Simulation summary

r²SCAN run on Al3 Mg1 Zn2 (Immm, #71) finished: perceptual lightness L* = 90, CIE a* = -1, b* = -4, CIELAB chroma C* = 4
r²SCAN run on Au1 Co1 Zr2 (P4/mmm, #123) finished: perceptual lightness L* = 73, CIE a* = 0.00, b* = 5, CIELAB chroma C* = 5
HSE06 with spin–orbit coupling run on Sb4 Se3 (R-3m, #166), hole-type charge carriers finished: absolute Seebeck coefficient S(T = 900 K) at doping level N = 1e+18 cm⁻³ = 12 uV/K, absolute Seebeck coefficient S(T = 900 K) at doping level N = 1e+19 cm⁻³ = 13 uV/K, absolute Seebeck coefficient S(T = 900 K) at doping level N = 1e+20 cm⁻³ = 15 uV/K, absolute Seebeck coefficient S(T = 900 K) at doping level N = 1e+21 cm⁻³ = 5 uV/K
HSE06 run on K4 Na2 O6 Te1 (P21/c, #14) finished: calculated band gap = 4.25 eV
PET-OMat-S (machine-learned potential) run on B1 In2 La1 Pt2 (P4/mmm, #123) finished: bulk modulus B_0 = 107 GPa
HSE06 with spin–orbit coupling run on Ba1 Bi2 Zn1 (I4/mmm, #139), n-type carriers finished: absolute Seebeck coefficient S(T = 600 K) at doping level N = 1e+18 cm⁻³ = 17 uV/K, absolute Seebeck coefficient S(T = 600 K) at doping level N = 1e+19 cm⁻³ = 15 uV/K, absolute Seebeck coefficient S(T = 600 K) at doping level N = 1e+20 cm⁻³ = -1 uV/K, absolute Seebeck coefficient S(T = 600 K) at doping level N = 1e+21 cm⁻³ = -73 uV/K
r²SCAN run on Cu1 Sn2 Ti6 (P-62m, #189) finished: Ti-3d N(E_F) per eV per Ti atom = 0.80, Cu-3d N(E_F) per eV per Cu atom = 0.10, Sn-5s N(E_F) per eV per Sn atom = 0.007, Sn-5p N(E_F) per eV per Sn atom = 0.14
r²SCAN run on Ni1 Sc1 Zn1 Zr1 (F-43m, #216) finished: ⟨q_Bader⟩(Sc) = 1.52 e, ⟨q_Bader⟩(Zr) = 1.28 e, ⟨q_Bader⟩(Ni) = -1.60 e, ⟨q_Bader⟩(Zn) = -1.19 e
r²SCAN run on Y2Pt4InAl3 (P-4m2) finished: formation energy from the elements = -1.11 eV atom⁻¹
r²SCAN run on B4 Ba1 Se7 (Pmn21, #31) finished: mean Ba Bader volume = 26.7 Å^3, mean B Bader volume = 7.0 Å^3, mean Se Bader volume = 26.3 Å^3
r²SCAN run on Co2 Cr1 Ti1 (P4/mmm, #123) (remark: metallic, and in good metals electrons carry most of the heat) finished: ratio of bulk modulus to shear modulus = 1.72, longitudinal sound velocity = 6.66 km/s, shear sound velocity = 3.81 km/s, average sound velocity = 4.24 km/s, Debye temperature θ_D = 545 K, amorphous limit of the lattice thermal conductivity = 1.5 W/m-K
HSE06@PBE run on ordered HfGe0.5Si0.5O4 (P-4m2, #115), +1% biaxial strain in the (001) plane finished: calculated lowest direct bandgap = 4.865 eV